[r2SCAN+SOC] Ta7Ni6 in R-3m, no. 166: mean density of states in a window of roughly ±0.4 eV centred on E_F = 0.892 states/eV per atom
[r2SCAN+rVV10] HfRh6Ge3P in P-6m2, Sn substituting for Ge, 1 in 9: mean density of states in a window of roughly ±0.4 eV centred on E_F = 0.441 states/eV per atom
[DFT-r2SCAN] NiPtCu2 in C2/m: mean density of states in a window of roughly ±0.4 eV centred on E_F = 0.726 states/eV per atom, spin polarization around the Fermi energy = -42.26 %, highest Gamma-point phonon wavenumber of the calculated cell = 275.7 cm⁻¹, largest single-site spin moment (m_max) = 0.488 μ_B
[MS2] TaNb2Co2Al7 in Cm, no. 8, +1.5% uniaxial strain along [010]: mean density of states in a window of roughly ±0.4 eV centred on E_F = 0.624 states/eV per atom
[DFT-PBEsol] Mg2Au in Pnma, neutral Mg-on-Au antisite, 24-atom cell: mean density of states in a window of roughly ±0.4 eV centred on E_F = 0.342 states/eV per atom
[DFT (LDA)] MgFeIr2 in Fm-3m, no. 225: mean density of states in a window of roughly ±0.4 eV centred on E_F = 0.620 states/eV per atom, spin polarization around the Fermi energy = 40.77 %, largest single-site spin moment (m_max) = 3.118 μ_B
[DFT-PBEsol] PtSn4 in Ccce, no. 68 (remark: doubtful): mean density of states in a window of roughly ±0.4 eV centred on E_F = 0.390 states/eV per atom
[DFT-PBEsol] Au2AgAlTe4 in I-42m, no. 121: mean density of states in a window of roughly ±0.4 eV centred on E_F = 0.513 states/eV per atom
[OFR2] In4SSeTe4 in Cm, no. 8: mean density of states in a window of roughly ±0.4 eV centred on E_F = 0.234 states/eV per atom
[DFT-HSE06] Ba3LaAg4 in P4/mmm, no. 123, Ba_La (q = 0), 32-atom cell: mean density of states in a window of roughly ±0.4 eV centred on E_F = 0.735 states/eV per atom
[DFT-PBEsol] VAu in P4/nmm, no. 129, Vac_V (q = 0), 32-atom cell: mean density of states in a window of roughly ±0.4 eV centred on E_F = 1.067 states/eV per atom
[DFT-PBEsol] BaCo2Si2 in I4/mmm, Ga substituting for Si, 1 in 10: mean density of states in a window of roughly ±0.4 eV centred on E_F = 0.466 states/eV per atom
[PBEsol+D3(BJ)] Mg5Au3 in I4/mcm, no. 140, Zn_Au (next to 10 Mg), 8.33% Zn: mean density of states in a window of roughly ±0.4 eV centred on E_F = 0.266 states/eV per atom
[HSEsol] La2Pt8NiPd in P6/mmm: mean density of states in a window of roughly ±0.4 eV centred on E_F = 0.541 states/eV per atom
[r2SCAN+rVV10] ScHf2TaC4 in P2/m, no. 10: mean density of states in a window of roughly ±0.4 eV centred on E_F = 0.139 states/eV per atom
[vdW-DF3-opt2] Au2Ag4In3Sn in Amm2, no. 38: mean density of states in a window of roughly ±0.4 eV centred on E_F = 0.300 states/eV per atom
[DFT-PBEsol] Sr4In2P in I41/amd, no. 141: mean density of states in a window of roughly ±0.4 eV centred on E_F = 0.614 states/eV per atom
[rVV10] Pt2NiCu5 in Pbam, no. 55: mean density of states in a window of roughly ±0.4 eV centred on E_F = 0.780 states/eV per atom
[DFT-PBEsol] AlB6N4P3 in R3m, no. 160: mean density of states in a window of roughly ±0.4 eV centred on E_F = 0.051 states/eV per atom
[r2SCAN+SOC] V2NbCN2 in Imm2, no. 44: mean density of states in a window of roughly ±0.4 eV centred on E_F = 0.278 states/eV per atom
[rMS-RPBEl] NbSn4S6Se4 in P3m1, +2.4% shear strain between [11-20] and [1-100]: mean density of states in a window of roughly ±0.4 eV centred on E_F = 0.170 states/eV per atom
[DFT-r2SCAN] ordered Hf0.75Zr0.25N in P-6m2, no. 187, V_Zr (q = 0), 32-atom cell: mean density of states in a window of roughly ±0.4 eV centred on E_F = 0.239 states/eV per atom
[DFT-PBEsol] Pd3PtGe in Pm, no. 6: mean density of states in a window of roughly ±0.4 eV centred on E_F = 0.553 states/eV per atom, highest Gamma-point phonon wavenumber of the calculated cell = 269.4 cm⁻¹, mixing enthalpy with respect to Cmmm Pd4Ge and Cmmm Pt4Ge = -7.960 meV/atom
[DFT-r2SCAN] NbAgIrCu in Pmmm: mean density of states in a window of roughly ±0.4 eV centred on E_F = 0.759 states/eV per atom
[HSE12] ordered Ba0.5Sr0.25Ca0.25 in F-43m, no. 216: mean density of states in a window of roughly ±0.4 eV centred on E_F = 1.120 states/eV per atom
[rev-vdW-DF2] WSi4C5 in R3m, P substituting for C (site 1 of 5), 20% P (remark: doubtful: the average over energy may be far from the value at the Fermi level itself, and can even change the other way): mean density of states in a window of roughly ±0.4 eV centred on E_F = 0.179 states/eV per atom
[optB86b-vdW] Pt2Al3 in P-3m1, no. 164, Ga_Pt, 1 in 18: mean density of states in a window of roughly ±0.4 eV centred on E_F = 0.170 states/eV per atom
[SOGGA] Mg5ScPd3Zn3 in Imm2, no. 44: mean density of states in a window of roughly ±0.4 eV centred on E_F = 0.396 states/eV per atom
[DFT-PBEsol] Sn5Ge10Pb in P3m1, no. 156, +1% biaxial strain in the (0001) plane: mean density of states in a window of roughly ±0.4 eV centred on E_F = 0.139 states/eV per atom, average of the two in-plane principal stresses (tension taken as positive) = 1.115 GPa
[DFT-PBEsol] ZrCuAl2 in P4/mmm, neutral Zr-on-Cu antisite, 32-atom cell: mean density of states in a window of roughly ±0.4 eV centred on E_F = 0.390 states/eV per atom
[optB88-vdW] Y4AuGaO in P21/m, neutral Ga-on-Y antisite (next to 1 O), 28-atom cell: mean density of states in a window of roughly ±0.4 eV centred on E_F = 0.535 states/eV per atom
[HSE12s] ZrMo3S8 in Imm2, no. 44, Cl_S (site 2 of 4), 1 in 16: mean density of states in a window of roughly ±0.4 eV centred on E_F = 0.158 states/eV per atom